Simulation summary

Calculations on TaTl2Cl4F2 [C2/m] with r2SCAN+rVV10 yield an energy separation to the next valence band of the same spin of 2.51 eV.

With HSE06, we obtain for Na3K2H5 [C2/m] a calculated band-gap energy of 4.3 eV.

Calculations on SnPd6Mo [P4/mmm] with r2SCAN yield a Fermi-level DOS projected onto Mo 4d orbitals (per eV per Mo atom) of 1.64, a Fermi-level DOS projected onto Pd 4d orbitals (per eV per Pd atom) of 0.30, a Fermi-level DOS projected onto Sn 5s orbitals (per eV per Sn atom) of 0.029 and a Fermi-level DOS projected onto Sn 5p orbitals (per eV per Sn atom) of 0.54.

Calculations on orthorhombic gadolinium aluminate (T/K = 600) with r2SCAN yield a lattice thermal conductivity κL in the a direction of 4.6 W/mK, a b-direction phonon thermal conductivity kph of 5.1 W/mK and a phonon thermal conductivity parallel to c of 5.5 W/mK.

Calculations on Pt4W [I4/m] with HSE06 yield a calculated band-gap energy of 0.0 eV.

With r2SCAN, we obtain for ScPd6O8 [Fm-3m] a L* (CIELAB colour) of 64, an a* (CIELAB colour) of 0.00, a b* of 4 and a colour coordinate C* (CIELAB) of 4.

With r2SCAN, we obtain for CsCl-type RuYb a density of states at the Fermi level with spin-orbit coupling of 1.64 per eV per atom.

Calculations on LaS2H2Br [P2_1/m] with r2SCAN yield an elastic constant C44 of 23.2 GPa, an elastic constant C55 of 12.9 GPa, an elastic constant C66 of 22.0 GPa, an elastic constant C15 of 0.1 GPa, an elastic constant C25 of 1.8 GPa and an elastic constant C35 of -1.1 GPa.

With r2SCAN, we obtain for Y2NiAl7 [I41md] an elastic constant C11 of 150 GPa, an elastic constant C12 of 42.3 GPa, an elastic constant C13 of 69.7 GPa, an elastic constant C33 of 139 GPa, an elastic constant C44 of 57.9 GPa and an elastic constant C66 of 50.3 GPa.

With r2SCAN, we obtain for GaMnTaC [P-3m1] a logarithmic derivative of the magnetic moment with respect to volume of 1.03 and a modulus of hydrostatic compression of 178 GPa.

Calculations on Cu2CaO2 [I4_1/amd] with r2SCAN yield an electron effective mass mn* (density of states) of 0.27 m_e, an electron effective density of states (Nc) at 300 K of 3.5e+18 cm^-3, an energy offset of the second conduction band from the first of 0.32 eV, a mh* of 1.7 m_e, a density-of-states mass md* for holes of 3.1 m_e and a Nv at 300 K of 1.4e+20 cm^-3.

With rigid-ion Morse (force field), we obtain for pyrochlore-type scandium disilicate (at a pressure of 8 GPa) a lowest ω_opt(Γ) (< 0 if imaginary) of -42.92 cm^-1.

With r2SCAN, we obtain for IrFe4Ti5 [P4/mmm] an unscreened free-carrier plasma energy ħω_p of 4.25 eV, a smallest principal Drude plasma energy ħω_p of 3.97 eV, a lowest bulk plasmon energy of 14.90 eV, a solar absorptivity of the opaque material of 44 %, a visible light transmittance of a 10 nm film of 23 % and a width of the hyperbolic frequency range of 0.00 eV.

With r2SCAN, we obtain for TiMoMn2Si2 [Pmc21] a magnetization M of 0.7 μB per atom.

With r2SCAN+rVV10, we obtain for Rb3CrPu2Se6 [C2/m] a magnetization M of 1.1 μB per atom.

Calculations on MnCuYTe3 [Cmcm] with r2SCAN+rVV10 yield an Y a-axis RMS displacement at 298 K of 0.104 angstrom, a u_rms(Y) along b at 298 K of 0.133 angstrom, a square root of the c-axis mean-square displacement (MSD) of Y at 298 K of 0.106 angstrom, a Cu a-axis RMS displacement at 298 K of 0.126 angstrom, a u_rms(Cu) along b at 298 K of 0.133 angstrom and a square root of the c-axis mean-square displacement (MSD) of Cu at 298 K of 0.159 angstrom.

With r2SCAN, we obtain for Cu2PdY8 [C2/m] a nearest-neighbour bond length d(Y–Cu) of 2.73 angstrom and a nearest-neighbour bond length d(Y–Pd) of 2.97 angstrom.

With r2SCAN, we obtain for La2NiGeN [P21/m] an interband imaginary permittivity ε″ at 0.5 eV of 32, an interband imaginary permittivity ε″ at 0.75 eV of 32, an interband imaginary permittivity ε″ at 1 eV of 16, an interband imaginary permittivity ε″ at 1.25 eV of 12, an interband imaginary permittivity ε″ at 1.5 eV of 11 and an interband imaginary permittivity ε″ at 2 eV of 11.

With HSE06, we obtain for Tl2TeBr2Cl4 [I4/m] a calculated band-gap energy of 2.9 eV.

With r2SCAN+rVV10, we obtain for C7H6ClN5Zn [P2_1/c] a Zn 3d electron count per atom (filled states) of 10, a mean energy of the filled zinc 3d states measured from the valence band edge of -4.49 eV, a C 2p electron count per atom (filled states) of 2.7, a mean energy of the filled carbon 2p states measured from the valence band edge of -4.42 eV, a N 2p electron count per atom (filled states) of 3.4 and a mean energy of the filled nitrogen 2p states measured from the valence band edge of -3.90 eV.

Calculations on Al3PdFe2 [P4/mmm] with r2SCAN yield a logarithmic derivative of the magnetic moment with respect to volume of 2.77 and a modulus of hydrostatic compression of 126 GPa.

With SevenNet-0 (machine-learned potential), we obtain for Al4Nb2Sc [I4/mmm] a lowest ω_opt(Γ) (< 0 if imaginary) of 12.48 cm^-1.

With r2SCAN, we obtain for In5Cu2Y4 [P2/m] a G of 33.1 GPa, a Young's modulus of elasticity of 85.1 GPa, a Poisson coefficient of 0.29, a ρ_calc of 6.67 g/cm^3, a modulus of hydrostatic compression of 65.0 GPa and a universal elastic anisotropy (AU) of 1.1.

With HSE06, we obtain for Hf on La's site in La2S3 [Pnma] (site 4c at 0.26 0.25 0.96) a (+/0) defect level above the top of the valence band of 1.71 eV and a (+/0) defect level below the bottom of the conduction band of 0.02 eV.

With HSE06, we obtain for VAgS2 [P-6m2] a calculated minimum vertical gap between the valence and conduction bands of 0.58 eV.

With GFN1-xTB (tight binding), we obtain for hexagonal close-packed titanium (under uniaxial strain of +0.5% in the [11-20] direction) a lowest ω_opt(Γ) (< 0 if imaginary) of 151.8 cm^-1.

Calculations on PdRhV2 [P4/mmm] with r2SCAN + spin-orbit coupling yield a MCA constant of 0.33 MJ/m³ and a magnetocrystalline energy of 0.057 meV per magnetic atom.

With r2SCAN+rVV10, we obtain for silicon monotelluride [Cmc2_1] (T/K = 600) a wavenumber below which modes carry 50% of the heat in a polycrystal with 100 nm grains of 68 cm^-1 and a wavenumber below which modes carry 90% of the heat in a polycrystal with 100 nm grains of 253 cm^-1.

With r2SCAN, we obtain for Ba2Au3GaSn4 [P-4m2] a N(EF) of 0.40 per eV per atom.

With r2SCAN+rVV10, we obtain for 1L-WSe2 contacted by Tl(0001) an unrelaxed interfacial cleavage energy of 0.428 J m⁻², a sheet-to-surface distance of 3.27 angstrom, a contact work function of 3.56 eV and a change in E_vac after adding the 2D layer of 0.339 eV.

With r2SCAN+D3(BJ)+SOC, we obtain for HgZn2Te3 [P1] a calculated Eg^dir of 0.531 eV.

With r2SCAN, we obtain for CoTc [Pmma] a calculated band-gap energy of 0.0 eV.